We ran r2SCAN+rVV10 and r2SCAN on 2H-MoSe<sub>2</sub> and found that its electron Frohlich coupling is 0.026, its electron polaron binding is 0.94 meV, its electron polaron mass is 0.59 m_e, its hole Frohlich coupling is 0.032, its hole polaron binding is 1.2 meV and its hole polaron mass is 0.93 m_e.

When BaMg<sub>2</sub>Si<sub>2</sub>O<sub>7</sub> in #15 is calculated with r²SCAN, the electron Frohlich coupling is 3.02, the electron polaron binding is 155 meV, the electron polaron mass is 0.82 m_e and the mean longitudinal polar phonon is 49 meV.